DFT results

Task: estimate the hybrid DFT (HSE06) result for Ti6In2Se (Fm-3m).
Answer: unit cell volume (36 atoms) 672.2 Å³

Q: What does DFT (PBEsol) give for AlGa3N3P (#156)?
A: The volume of the unit cell is 105.6 Å³, the number of formula units Z is 1 and the volume per atom is 13.21 Å³.

Q: What does r2SCAN+D3(BJ) give for TiZrHfS3Se3 (#146)?
A: The unit-cell volume (hexagonal axes) is 613.9 Å³, the number of formula units Z is 3 and the volume per atom is 22.74 Å³.

Task: estimate the DFT (r2SCAN) result for Sr5C2Te (#8).
Answer: volume of the unit cell (Z = 6) 1838 Å³

Task: estimate the BEEF-vdW result for NaCl-type YbSe.
Answer: conventional cell volume (Z = 4) 211.2 Å³ and volume per atom 26.40 Å³

Task: estimate the r2SCAN+rVV10 result for Ge2H4O2SSe (#7).
Answer: cell volume V (Z = 2) 285.9 Å³

Task: estimate the PET-OMat-S (machine-learned potential) result for WGe2 (#62).
Answer: unit cell volume 194.6 Å³, number of formula units Z 4 and volume per atom 16.22 Å³

Q: What does DFT (r2SCAN) give for V2Na4O7 (#15)?
A: The unit cell volume (52 atoms) is 769.6 Å³ and the volume per atom is 14.80 Å³.